- LiZnN(110) (F-43m)/B(01-12) (R-3m) interface: r2SCAN+rVV10 with HSE06 band edges valence band lineup (LiZnN measured from B) -1.02 eV, conduction band lineup (LiZnN measured from B) -1.18 eV
- O8 Sr6 Ti1 (Fm-3m, No. 225), Sr vacancy defect, in the growth that favours it most: r2SCAN with HSE06 band edges E$_{form}$ at the VBM (q = +1) 2.30 eV, E$_{form}$ at the VBM (q = -1) 3.74 eV, E$_{form}$ at the VBM (q = -2) 5.09 eV
- AgAsO3 (R-3): r2SCAN shifted to the HSE06 gap calculated absorption onset relative to the band gap 0.75 eV, energy at which direct absorption first reaches 10 per micrometre 4.53 eV, α$_{direct}$ at λ = 589 nm 0.00 per μm, ideal PCE at 0.5 μm absorber thickness (direct transitions only) 8.5 %
- Pd2 Si1 (Pnma, No. 62): r2SCAN signed spin polarisation of the current (majority +, minority −) 0.00 %, minimum plasma frequency over all directions 3.67 eV, maximum plasma frequency over all directions 4.53 eV, ρλ figure of merit 21.0 10⁻¹⁶ Ω m², resistivity × electron MFP, best axis 17.2 10⁻¹⁶ Ω m², product of bulk resistivity and mean free path along the least favourable axis 29.7 10⁻¹⁶ Ω m²
- Al4 As3 Ga4 N5 (P3m1, No. 156): optPBE-vdW enthalpy of formation -0.51 eV/atom
- Al1 Co1 Mn2 (F-43m, No. 216), isolated Pd solute atom: r2SCAN (remark: it replaces Mn; with a chemical potential of -0.08 eV for the replaced atom) impurity solution energy relative to its pure element -0.75 eV
- As1 La3 S6 (Cmc2$_1$, No. 36), electron carriers: HSE06 + spin-orbit coupling thermoelectric power at 900 K and a carrier density of 1e+18 cm⁻³ -729 μV/K, thermoelectric power at 900 K and a carrier density of 1e+19 cm⁻³ -530 μV/K, thermoelectric power at 900 K and a carrier density of 1e+20 cm⁻³ -332 μV/K, thermoelectric power at 900 K and a carrier density of 1e+21 cm⁻³ -137 μV/K
- C$_{30}$H$_{25}$BBr$_3$N$_6$Tl (R3, No. 146): r2SCAN+rVV10 per-atom electron population of the occupied Tl(6s) states 1.9, thallium 6s band centre (filled states only, valence band top at zero) -3.07 eV, per-atom electron population of the occupied Tl(6p) states 0.7, thallium 6p band centre (filled states only, valence band top at zero) -2.06 eV, per-atom electron population of the occupied B(2p) states 1.8, boron 2p band centre (filled states only, valence band top at zero) -4.78 eV
- hexagonal Mn$_3$Ga: r2SCAN logarithmic volume derivative of the magnetic moment 0.66, B 84.3 GPa
- B6 Ca3 Ge2 O18 Si1 (P-1, No. 2): r2SCAN average volume per atom 9.8 Å³/atom
- C$_{14}$H$_{10}$FNOS (P-1, No. 2): r2SCAN+rVV10 effective mass of electrons 33.00 mₑ
- GdCrIrO6 (P-31c): r2SCAN+U V$_{zz}$ at the Gd nucleus -5.28 ×10²¹ V/m², η$_Q$(Gd) 0.00, absolute value of eQV_zz/h at the gadolinium nucleus 162 MHz, highest-frequency Gd NQR line 81.0 MHz, V$_{zz}$ at the Cr nucleus 0.47 ×10²¹ V/m², η$_Q$(Cr) 0.00